Computed values

With r²SCAN+rVV10, we obtain for monoclinic C₁₆H₂₀O (P2₁) a mean net atomic charge of C from Bader analysis of 0.01 e, a mean net atomic charge of H from Bader analysis of 0.05 e and a mean net atomic charge of O from Bader analysis of -1.19 e.
With r2SCAN meta-GGA, we obtain for tetragonal radium aluminum oxide (Ra₃AlO₅) (I4/mcm) a formation enthalpy of -2.72 eV/atom.
Calculations on orthorhombic Au₃SbO₆ (Cmmm) with r2SCAN meta-GGA yield a volumetric mass density of 9.933 g/cm^3, a mean nearest-neighbour (NN) spacing of 2.028 Å, an a-axis lattice constant of 6.282 Å, a cell parameter along the b axis of 10.49 Å, a lattice parameter c of 4.101 Å and an average distance from the Sb site to its 8 nearest neighbors of 2.228 Å.
With r2SCAN meta-GGA, we obtain for monoclinic scandium zirconium germanide (Sc₂Zr₃Ge₄) (P2₁/c) a density of states at the Fermi energy of 0.59 per eV per atom.
With r2SCAN meta-GGA, we obtain for cubic intermetallic CaCu₄Ag (F4̄3m) a plasma frequency of 5.47 eV, a √⟨v_F²⟩ of 6.18 ×10⁵ m/s and a λ × ρ0 of 11.8 ×10⁻¹⁶ Ω m².
With HSE06 hybrid DFT, we obtain for Co 2p3/2 in cubic cobalt nickel silicide (Co₃NiSi₈) (Pm3̄m) a core-level binding energy referenced to the Fermi level of 776.60 eV.
With r2SCAN meta-GGA, we obtain for tetragonal platinum gallium arsenide (Pt₈Ga₂As) (P4/mmm) a density of states at the Fermi energy of 0.48 per eV per atom.
Calculations on rhombohedral ordered GeTe₀.₅Se₀.₅ (R3̄m) with HSE06 with spin-orbit coupling where it matters, averaged at 300 K, over all directions yield a HSE06 mean hole effective mass mh* of 0.04 m_e.
Calculations on Y5IrS4 (I4/mmm) with r2SCAN meta-GGA yield a modulus of elasticity in shear of 49.8 GPa, a Young's modulus E of 127 GPa, a negative ratio of transverse to axial strain of 0.27, a volumetric mass density of 5.82 g/cm^3, an inverse volume compressibility of 91.7 GPa and an elastic anisotropy index Aᵁ of 0.86.
Calculations on P-3m1 MgBr2(0001) on P21/c LaVO4(010) with r²SCAN+rVV10 yield a work of separation of 0.225 J m⁻², a minimum interfacial distance of 3.02 Å and an interface dipole potential of -0.267 eV.
With r²SCAN+rVV10, we obtain for orthorhombic ordered Cs₂Mg₀.₅Cd₂.₅Te₄(001) (I222) a surface energy of 0.33 J m⁻².
Calculations on BaMg2F6 (P4/mmm) with r2SCAN meta-GGA yield a lattice contribution to the thermal conductivity along a at 300 K (Boltzmann transport, r2SCAN functional) of 4.52 W/m-K, a r2SCAN lattice thermal conductivity κL in the b direction at 300 K from the phonon Boltzmann equation of 4.52 W/m-K, a c-axis lattice thermal conductivity at 300 K from the Boltzmann transport equation with r2SCAN of 2.23 W/m-K, a thermal-conductivity-weighted median phonon mean free path at 300 K from r2SCAN BTE calculations of 20.2 nm, a r2SCAN-BTE orientationally averaged lattice thermal conductivity at 300 K in the isotopically pure limit of 3.77 W/m-K and a fractional four-phonon contribution to the inverse lifetime of heat-carrying phonons at 300 K from Boltzmann transport theory at the r2SCAN level of 18.0 %.
With r2SCAN meta-GGA, we obtain for hexagonal Zr (P6₃/mmc) an interband ε2 averaged over 800–2500 nm of 50.
With r2SCAN meta-GGA, we obtain for HfCuAl (Imma) a bare conduction-electron plasma energy Ep of 4.00 eV, a minimum Drude plasma frequency over polarization directions of 3.76 eV, an energy of the lowest plasmon mode of 16.74 eV, a plasmonic quality factor −ε1/ε2 at 633 nm of 0.35, a fraction of incident sunlight absorbed by an opaque specimen of 41 % and a visible light transmittance of a 10 nm film of 31 %.
Calculations on orthorhombic intermetallic YRhZn (Pnma) with r2SCAN meta-GGA yield a mean net atomic charge of Y from Bader analysis of 1.65 e, a mean net atomic charge of Rh from Bader analysis of -1.53 e and a mean net atomic charge of Zn from Bader analysis of -0.12 e.
With r²SCAN+rVV10, we obtain for glassy In₀.₃₅Mg₀.₂₉Sn₀.₂₃Hf₀.₁₃Ox (remark: a learned potential made the glass) a specific mass of 6.43 g/cm^3.
Calculations on a lithium substitutional on magnesium in tetragonal magnesium beryllium sulfide (MgBeS₂) (I4̄2d) with r²SCAN with HSE06 band edges yield a number of unpaired electrons per defect of charge +1 of 0.00, a number of unpaired electrons per defect of charge 0 of 1 and a number of unpaired electrons per defect of charge -1 of 0.00.
Calculations on orthorhombic barium beryllium phosphide (Ba₂BeP₂) (Ibam) (for T = 300 K) with r²SCAN+rVV10 yield a median phonon MFP for thermal transport of 37 nm, a median vg of heat-carrying phonons of 2.1 km/s and a median lifetime of heat-carrying phonons of 16 ps.
Calculations on CrSi2-type HfSn₂(112̄1) with RPBE yield a ΔE_H (RPBE) of -0.40 eV, a RPBE adsorption energy of OH of -1.56 eV and a ΔE_H* − ΔE_OH* from RPBE of 1.16 eV.
With r2SCAN meta-GGA, we obtain for a neutral magnesium vacancy in tetragonal ordered Mg₀.₂₅Zn₀.₇₅Se (I4̄2m) (Mg-rich) a formation energy without structural relaxation of 5.40 eV and a Δμ_tot of 0.0 μ_B.
Calculations on tetragonal intermetallic TiMn₂Fe₅ (I4/mmm) (at a pressure of 2.5 GPa) with DFT (PBEsol) (remark: doubtful) yield a computed energy gap of 0.00 eV.
With r2SCAN meta-GGA, we obtain for tetragonal dysprosium palladium silicide (DyPd₂Si₂) (I4/mmm) a bulk resistivity at room temperature of 14.0 μΩ·cm.
With r2SCAN meta-GGA, we obtain for orthorhombic La₂(SeO₃)₃ (Pnma) a highest LO frequency of the IR-active modes of 862 cm⁻¹.
Calculations on hexagonal calcium silver arsenide (CaAgAs) (P6̄2m) with r2SCAN meta-GGA yield a √⟨u²⟩ per Cartesian component for Ca at 298 K of 0.093 Å, a √⟨u²⟩ per Cartesian component for Ag at 298 K of 0.116 Å and a √⟨u²⟩ per Cartesian component for As at 298 K of 0.086 Å.